DFT-LDA gives NiSiP2 (space group #115) an elastic constant C13 of 118.4 GPa, an elastic constant C33 of 206.8 GPa, an elastic constant C44 of 54.40 GPa, a Hill-averaged Poisson ratio of 0.349, an aggregate compressional wave velocity V_P of 6.957 km/s and a v_t (polycrystal) of 3.348 km/s.

DFT (PBEsol) predicts that CuPt2Sc (space group #139) has an elastic constant C13 of 157.0 GPa, an elastic constant C33 of 253.1 GPa, an elastic constant C44 of 93.08 GPa, a Hill-averaged Poisson ratio of 0.322, an aggregate compressional wave velocity V_P of 4.578 km/s and a v_t (polycrystal) of 2.345 km/s.